compound	space group	method	result
CsMoBr6	C2/c	r2SCAN+U+rVV10	zz component of the Cs electric-field-gradient tensor in its principal axis system -2.23 ×10²¹ V/m²; EFG asymmetry (Cs) 0.74; modulus of the cesium nuclear quadrupole coupling e²Qq/h 0.185 MHz; Cs NQR frequency ν_NQR (highest line) 0.037 MHz; zz component of the Mo electric-field-gradient tensor in its principal axis system 11.3 ×10²¹ V/m²; EFG asymmetry (Mo) 0.58
KFrH2	R-3m, #166	r2SCAN+rVV10	zz component of the H electric-field-gradient tensor in its principal axis system 0.00 ×10²¹ V/m²
AlCoY2	P4/mmm, #123	r2SCAN meta-GGA	zz component of the Al electric-field-gradient tensor in its principal axis system -1.12 ×10²¹ V/m²; EFG asymmetry (Al) 0.00; modulus of the aluminum nuclear quadrupole coupling e²Qq/h 3.98 MHz; Al NQR frequency ν_NQR (highest line) 1.19 MHz
NiZnNa2F6	P21/c, #14	r2SCAN+U	zz component of the Na electric-field-gradient tensor in its principal axis system -0.63 ×10²¹ V/m²; EFG asymmetry (Na) 0.48; modulus of the sodium nuclear quadrupole coupling e²Qq/h 1.58 MHz; Na NQR frequency ν_NQR (highest line) 0.818 MHz; zz component of the Zn electric-field-gradient tensor in its principal axis system -0.42 ×10²¹ V/m²; EFG asymmetry (Zn) 0.84
AlAuV6	Pm-3, #200	r2SCAN meta-GGA	zz component of the V electric-field-gradient tensor in its principal axis system -0.96 ×10²¹ V/m²; EFG asymmetry (V) 0.79; modulus of the vanadium nuclear quadrupole coupling e²Qq/h 1.21 MHz; V NQR frequency ν_NQR (highest line) 0.241 MHz; zz component of the Al electric-field-gradient tensor in its principal axis system 0.34 ×10²¹ V/m²; EFG asymmetry (Al) 0.00
Zn3AgSr2	Fmmm, #69	r2SCAN meta-GGA	zz component of the Ag electric-field-gradient tensor in its principal axis system 9.47 ×10²¹ V/m²; EFG asymmetry (Ag) 0.05
TiTa2AlC2	P63/mmc	r2SCAN meta-GGA	zz component of the C electric-field-gradient tensor in its principal axis system 0.36 ×10²¹ V/m²; EFG asymmetry (C) 0.00
MnBa3Sb2O9	C2/c, #15	r2SCAN+U	zz component of the Mn electric-field-gradient tensor in its principal axis system -0.38 ×10²¹ V/m²; EFG asymmetry (Mn) 0.82; modulus of the manganese nuclear quadrupole coupling e²Qq/h 3.02 MHz; Mn NQR frequency ν_NQR (highest line) 0.824 MHz; zz component of the Sb electric-field-gradient tensor in its principal axis system 2.11 ×10²¹ V/m²; EFG asymmetry (Sb) 0.43
AuYBaS3	Cmcm, #63	r2SCAN meta-GGA	zz component of the Ba electric-field-gradient tensor in its principal axis system -2.85 ×10²¹ V/m²; modulus of the barium nuclear quadrupole coupling e²Qq/h 16.2 MHz; Ba NQR frequency ν_NQR (highest line) 8.16 MHz; zz component of the Y electric-field-gradient tensor in its principal axis system 3.07 ×10²¹ V/m²; EFG asymmetry (Y) 0.13
V8Ge2C3N3	P-3m1, #164	r2SCAN meta-GGA	zz component of the Ge electric-field-gradient tensor in its principal axis system -19.9 ×10²¹ V/m²; EFG asymmetry (Ge) 0.08; modulus of the germanium nuclear quadrupole coupling e²Qq/h 94.2 MHz; Ge NQR frequency ν_NQR (highest line) 15.7 MHz
CrVO4-type TiPO4	-	r2SCAN+U	zz component of the Ti electric-field-gradient tensor in its principal axis system -4.54 ×10²¹ V/m²; EFG asymmetry (Ti) 0.54; modulus of the titanium nuclear quadrupole coupling e²Qq/h 27.1 MHz; Ti NQR frequency ν_NQR (highest line) 5.63 MHz; zz component of the P electric-field-gradient tensor in its principal axis system 0.59 ×10²¹ V/m²; EFG asymmetry (P) 0.97
Sn2CeTlBr8	P2/m, #10	r2SCAN+U	zz component of the Tl electric-field-gradient tensor in its principal axis system -5.15 ×10²¹ V/m²; EFG asymmetry (Tl) 0.55; zz component of the Sn electric-field-gradient tensor in its principal axis system -3.95 ×10²¹ V/m²; EFG asymmetry (Sn) 0.40
RhBiTe	P213, #198	r2SCAN meta-GGA	zz component of the Bi electric-field-gradient tensor in its principal axis system 74.3 ×10²¹ V/m²; EFG asymmetry (Bi) 0.00; modulus of the bismuth nuclear quadrupole coupling e²Qq/h 759 MHz; Bi NQR frequency ν_NQR (highest line) 126 MHz; zz component of the Rh electric-field-gradient tensor in its principal axis system -3.95 ×10²¹ V/m²; EFG asymmetry (Rh) 0.00
C13H15N3S	Cc	r2SCAN+rVV10	zz component of the S electric-field-gradient tensor in its principal axis system -21.3 ×10²¹ V/m²; EFG asymmetry (S) 0.87; modulus of the sulfur nuclear quadrupole coupling e²Qq/h 35.8 MHz; S NQR frequency ν_NQR (highest line) 20.0 MHz
LaIn2Bi2	Cmcm	r2SCAN+rVV10	zz component of the La electric-field-gradient tensor in its principal axis system 5.13 ×10²¹ V/m²; EFG asymmetry (La) 0.25; modulus of the lanthanum nuclear quadrupole coupling e²Qq/h 25.6 MHz; La NQR frequency ν_NQR (highest line) 5.44 MHz
Mo4NbHf	Cmmm, #65	r2SCAN meta-GGA	zz component of the Hf electric-field-gradient tensor in its principal axis system -3.10 ×10²¹ V/m²; EFG asymmetry (Hf) 0.86; modulus of the hafnium nuclear quadrupole coupling e²Qq/h 253 MHz; Hf NQR frequency ν_NQR (highest line) 49.9 MHz; zz component of the Nb electric-field-gradient tensor in its principal axis system 0.59 ×10²¹ V/m²; EFG asymmetry (Nb) 0.48
C9H10CuN6O	P-1, #2	r2SCAN+rVV10	zz component of the Cu electric-field-gradient tensor in its principal axis system -6.03 ×10²¹ V/m²; EFG asymmetry (Cu) 0.40; modulus of the copper nuclear quadrupole coupling e²Qq/h 32.1 MHz; Cu NQR frequency ν_NQR (highest line) 16.5 MHz; zz component of the O electric-field-gradient tensor in its principal axis system 10.6 ×10²¹ V/m²; EFG asymmetry (O) 0.70
Hf4SnC2Bi	P-6m2	r2SCAN meta-GGA	zz component of the Sn electric-field-gradient tensor in its principal axis system -31.4 ×10²¹ V/m²; EFG asymmetry (Sn) 0.00; zz component of the C electric-field-gradient tensor in its principal axis system 0.13 ×10²¹ V/m²; EFG asymmetry (C) 0.00; zz component of the Bi electric-field-gradient tensor in its principal axis system -43.6 ×10²¹ V/m²; EFG asymmetry (Bi) 0.00
Sc2NiAl3	P63/mmc	r2SCAN meta-GGA	zz component of the Ni electric-field-gradient tensor in its principal axis system 1.02 ×10²¹ V/m²; EFG asymmetry (Ni) 0.00; modulus of the nickel nuclear quadrupole coupling e²Qq/h 3.98 MHz; Ni NQR frequency ν_NQR (highest line) 1.99 MHz; zz component of the Al electric-field-gradient tensor in its principal axis system -1.07 ×10²¹ V/m²; EFG asymmetry (Al) 0.42
Zn5Cu2Ni	I4/mmm, #139	r2SCAN meta-GGA	zz component of the Ni electric-field-gradient tensor in its principal axis system 0.28 ×10²¹ V/m²; EFG asymmetry (Ni) 0.00; modulus of the nickel nuclear quadrupole coupling e²Qq/h 1.09 MHz; Ni NQR frequency ν_NQR (highest line) 0.547 MHz; zz component of the Cu electric-field-gradient tensor in its principal axis system 1.79 ×10²¹ V/m²; EFG asymmetry (Cu) 0.00
Rh2PdCoO6	Cmmm, #65	r2SCAN+U	zz component of the Co electric-field-gradient tensor in its principal axis system 8.44 ×10²¹ V/m²; EFG asymmetry (Co) 0.05; modulus of the cobalt nuclear quadrupole coupling e²Qq/h 85.7 MHz; Co NQR frequency ν_NQR (highest line) 18.4 MHz; zz component of the Rh electric-field-gradient tensor in its principal axis system -7.51 ×10²¹ V/m²; EFG asymmetry (Rh) 0.91
NbRb7As4	Pmn21, #31	r2SCAN+rVV10	zz component of the Nb electric-field-gradient tensor in its principal axis system 1.30 ×10²¹ V/m²; EFG asymmetry (Nb) 0.58; modulus of the niobium nuclear quadrupole coupling e²Qq/h 10.0 MHz; Nb NQR frequency ν_NQR (highest line) 1.63 MHz
BeCu4Hf	R3m, #160	r2SCAN meta-GGA	zz component of the Hf electric-field-gradient tensor in its principal axis system -4.20 ×10²¹ V/m²; EFG asymmetry (Hf) 0.00; modulus of the hafnium nuclear quadrupole coupling e²Qq/h 343 MHz; Hf NQR frequency ν_NQR (highest line) 73.4 MHz; zz component of the Be electric-field-gradient tensor in its principal axis system -0.23 ×10²¹ V/m²; EFG asymmetry (Be) 0.00
CaCr4C4	I4/m	r2SCAN meta-GGA	zz component of the Ca electric-field-gradient tensor in its principal axis system 0.84 ×10²¹ V/m²; EFG asymmetry (Ca) 0.00; modulus of the calcium nuclear quadrupole coupling e²Qq/h 0.833 MHz; Ca NQR frequency ν_NQR (highest line) 0.179 MHz; zz component of the Cr electric-field-gradient tensor in its principal axis system 1.14 ×10²¹ V/m²; EFG asymmetry (Cr) 0.16